DFT results

Formula & Space group & Theory & Result \\
\hline
A15 IrNb$_{3}$ & - & OFR2 & cell volume V (8 atoms) 134.2 Å³ \\
Pt$_{6}$Si$_{6}$Zr & P6/mmm & DFT (r2SCAN) & cell volume V 202.2 Å³; number of formula units Z 1 \\
Mg$_{2}$STe & Cm & PET-OMat-S (machine-learned potential) & cell volume V (24 atoms) 675.7 Å³; volume per atom 28.15 Å³ \\
3C-carborundum & - & optB88-vdW & cell volume V (8 atoms) 83.87 Å³ \\
omega-Fe & P6/mmm & revTPSS & cell volume V 34.73 Å³; number of atoms in the cell 3 \\
SiTi$_{3}$ & Fm$\bar{3}$m & HISS & cell volume V (Z = 4) 245.3 Å³; volume per atom 15.33 Å³ \\
Cu$_{2}$HgSe$_{2}$SnTe$_{2}$ & Fmm2 & PET-OMAD-S (machine-learned potential) & cell volume V (Z = 4) 857.2 Å³; volume per atom 26.79 Å³ \\
Pt2GaB2 & P63/mmc & DFT (r2SCAN) & cell volume V (Z = 2) 133.5 Å³ \\
AcPt2Ge2 & I4/mmm & DFT (r2SCAN) & cell volume V 207.3 Å³; number of atoms in the cell 10 \\
rock-salt caesium iodide & - & DFT-PBEsol & cell volume V 447.0 Å³; number of atoms in the cell 8 \\
Be5Zn & F-43m & hybrid DFT (HSE06) & cell volume V 217.2 Å³; number of formula units Z 4 \\
cubic BaFeO3 & Pm-3m & DFT (r2SCAN) & cell volume V (Z = 1) 61.20 Å³; volume per atom 12.24 Å³ \\